monoclinic Ag2As2Se5 (space group C2/m) by r²SCAN+rVV10 → plasma frequency 1.92 eV, Fermi velocity vF (rms) 3.15 ×10⁵ m/s, ρλ 46.8 ×10⁻¹⁶ Ω m², lowest Drude plasma frequency 0.78 eV, largest principal value of ωp 2.97 eV, best-axis ρλ 22.4 ×10⁻¹⁶ Ω m²
marcasite-type OsAs2, structure from r2SCAN relaxation by r²SCAN0 → calculated minimum direct band gap 2.40 eV
triclinic Ta8HgMg15N24 (space group P1) by r²SCANh → calculated band gap 3.71 eV
tetragonal In4SbSe3 (space group I4/mmm) by r²SCAN+rVV10 → real part ε1 of the complex permittivity for 633 nm light 4.0, imaginary part of the dielectric function at 633 nm 10
orthorhombic TiP2S6 (space group Fdd2), evaluated at temperature T = 600 K by r2SCAN → κ-weighted median phonon group velocity for transport along the least conductive direction 1.3 km/s, median lifetime of heat-carrying phonons along the direction of lowest thermal conductivity 7.7 ps
monoclinic Au2Ca4SbP (space group P2/m) by r2SCAN (remark: without LO-TO splitting) → highest-frequency Γ mode without LO–TO splitting 238 cm⁻¹
PdPtCl6 (space group R-3) by PET-MAD-S 1.6 (machine-learned potential) → G_VRH 16.14 GPa, Young's modulus (Voigt–Reuss–Hill average) 43.21 GPa, elastic constant C11 60.78 GPa, elastic constant C12 25.46 GPa, elastic constant C13 37.49 GPa, elastic constant C33 96.18 GPa
triclinic SnCsS3 (space group P-1) by r²SCAN+rVV10 → vibrational contribution to the free energy at 50 K 31 meV atom⁻¹, vibrational contribution to the free energy at 100 K 25 meV atom⁻¹, vibrational contribution to the free energy at 200 K 2 meV atom⁻¹, vibrational contribution to the free energy at 298 K -31 meV atom⁻¹, vibrational contribution to the free energy at 600 K -177 meV atom⁻¹, vibrational contribution to the free energy at 1000 K -429 meV atom⁻¹
tetragonal RhFeZr2 (space group P4/mmm) by PBEsol → magnetic moment 0.19 μ_B/atom
monoclinic Be7ZnCd24O32 (space group Cm) by HSE06 → magnetic moment 0.00 μ_B/atom
Cs2Li2PuO6 (space group R-3m) by r2SCAN → hull distance 107 meV atom⁻¹, cohesive energy per atom 4.31 eV atom⁻¹, ρ_calc 5.39 g cm⁻³, formation enthalpy with spin-orbit coupling -2.130 eV atom⁻¹
hexagonal Zn2Cu3Ca4P5 (space group P6_3/mmc) by r²SCAN+SOC (remark: The undoped crystal's own electrons and holes change the coefficient by 10 μV/K or more up to 10¹⁹ per cm³ at 300 K, up to 10¹⁹ at 600 K and up to 10²⁰ at 900 K, and the second set's often at heavier doping and lower temperature too. Those values hang on the gap, and on giving electrons and holes the same relaxation time. r2SCAN usually makes a gap too narrow. HSE06 gives these bands a gap of 0.59 eV) → undoped electrical conductivity over relaxation time along the a axis at 300 K 0.79 ×10¹⁸ per Ω m s, undoped electrical conductivity over relaxation time along the a axis at 600 K 4.6 ×10¹⁸ per Ω m s, undoped electrical conductivity over relaxation time along the a axis at 900 K 9.9 ×10¹⁸ per Ω m s
hexagonal PtPd2Mg3La3 (space group P-62m) by r2SCAN → V/N 23.9 Å^3/atom
AlZr2N MAX phase, (10-11)-oriented surface by r2SCAN → work function φ 3.86 eV
orthorhombic AuAg3La4 (space group Pmm2) by r2SCAN → average QTAIM atomic volume of La 25.8 Å3, average QTAIM atomic volume of Ag 30.6 Å3, average QTAIM atomic volume of Au 32.8 Å3
Hf2ZnN (space group R-3m), +1.2% biaxial strain in the (0001) plane by PET-OMat-S (machine-learned potential) → softest optical mode frequency at q = 0 (negative if unstable) 104.7 cm⁻¹